Computed values

vdW-DF2 run on NiAl3 in C2/m (remark: doubtful: it relaxed to a cell whose proportions differ from the given one's by over 8%) finished: cell volume = 119.5 Å³, number of formula units Z = 2, volume per atom = 14.93 Å³
r²SCAN run on rhombohedral AlAs in R-3m finished: unit-cell volume (hexagonal axes) = 109.2 Å³, number of atoms in the cell = 6
r²SCAN run on Ca2Mg5Si8O22F2 in C2/m finished: unit cell volume (Z = 2) = 900.9 Å³, volume per atom = 11.55 Å³
r²SCAN+D4 run on HPO3 in Pbcm finished: cell volume (20 atoms) = 204.6 Å³
r²SCAN run on InGa3AlPAs4 in Cm finished: cell volume V = 465.8 Å³, number of formula units Z = 2
SevenNet-l3i5 (machine-learned potential) run on Sr2VMoO6 in Fm-3m (remark: not the ground state) finished: unit cell volume (Z = 4) = 513.9 Å³, volume per atom = 12.85 Å³
HSE run on hexagonal CrNiP in P-62m finished: unit cell volume = 109.3 Å³, number of formula units Z = 3, volume per atom = 12.14 Å³
r²SCAN run on WMoRuCo5 in P1 finished: volume of the unit cell = 281.3 Å³, number of formula units Z = 3